DFT results

HSE gives Ti2FeIr2PdZn2 (space group P-4m2) a unit cell volume (Z = 1) of 109.6 Å³. PET-MAD-S 1.6 (machine-learned potential) predicts that CdHg$_3$Te$_4$ (space group P$\bar{4}$3m, #215) has a conventional cell volume of 283.7 Å³ and a number of formula units Z of 1. vdW-DF2 gives gadolinium monosilicide (GdSi) (space group Pnma, #62) a cell volume V (Z = 4) of 191.0 Å³ and a volume per atom of 23.88 Å³. PET-OMat-S (machine-learned potential) predicts that ordered Ba$_{0.5}$Sr$_{1.5}$Si$_3$ (space group Amm2, #38) has a unit cell volume of 512.4 Å³ and a number of atoms in the cell of 20. GGA-PBEsol predicts that cubic NaO$_3$Cl has a cell volume of 281.6 Å³ and a number of formula units Z of 4. GGA-PBEsol gives NiAs-type scandium monotelluride (space group P6$_3$/mmc, #194) a unit-cell volume (Z = 2) of 98.58 Å³. GGA-PBEsol gives BaNbO$_3$ (space group P6$_3$/mmc, #194) a volume of the conventional unit cell (20 atoms) of 286.3 Å³. r2SCANh gives BaY2NiO5 (space group Immm) a unit cell volume (Z = 2) of 244.3 Å³ and a volume per atom of 13.57 Å³. r2SCAN+U+rVV10 predicts that MoCl2 (space group Cmce) has a unit-cell volume of 1774 Å³ and a number of atoms in the cell of 72. r²SCAN predicts that scheelite-type yttrium orthotantalate has a volume of the unit cell of 296.4 Å³, a number of formula units Z of 4 and a volume per atom of 12.35 Å³. r²SCAN gives LiSrIBr$_2$ (space group P6$_3$/mmc, #194) a unit cell volume (Z = 2) of 338.0 Å³ and a volume per atom of 33.80 Å³. PET-MAD-S 1.6 (machine-learned potential) predicts that Al2PAs (space group R3m) has a conventional cell volume (hexagonal axes, 12 atoms) of 260.4 Å³. GGA-PBEsol predicts that Ca2GeO4 (space group Ama2) has a unit cell volume (28 atoms) of 369.9 Å³. r2SCAN+U gives Fe4(OH)12·H2O (space group P1) a unit-cell volume (Z = 1) of 226.0 Å³. r²SCAN predicts that RbNaO (space group P4/nmm, #129) has a volume of the conventional unit cell (6 atoms) of 106.6 Å³. r²SCAN predicts that orthorhombic PbHf3N (space group Cmcm) has a volume of the conventional unit cell of 370.4 Å³, a number of atoms in the cell of 20 and a volume per atom of 18.52 Å³. r²SCAN gives TaIr$_2$Co (space group Ama2, #40) a unit-cell volume of 223.0 Å³, a number of atoms in the cell of 16 and a volume per atom of 13.94 Å³. r²SCAN gives Nb$_3$Ir$_3$Pt$_2$ (space group P4$_2$/n, #86) a unit-cell volume (Z = 4) of 496.6 Å³. GGA-PBEsol gives Pd$_3$Ag$_3$Sn$_2$ (space group Pm, #6) a volume of the unit cell of 144.1 Å³, a number of formula units Z of 1 and a volume per atom of 18.01 Å³. r²SCAN gives Cs$_2$TlYF$_6$ (space group Fm$\bar{3}$m, #225) a volume of the conventional unit cell (Z = 4) of 897.2 Å³. r²SCAN gives Cr$_2$W$_5$ (space group C2/m, #12) a volume of the unit cell (Z = 2) of 206.2 Å³. r²SCAN predicts that Ho$_2$NiPt$_7$ (space group Pmm2, #25) has a unit cell volume of 326.2 Å³ and a number of formula units Z of 2. r2SCANh predicts that Mg$_2$Nb$_2$O$_7$ (space group C2/m, #12) has a cell volume (22 atoms) of 294.8 Å³. r²SCAN gives Ba4Cd3Tl (space group I4/mmm) a volume of the conventional unit cell (Z = 2) of 610.4 Å³.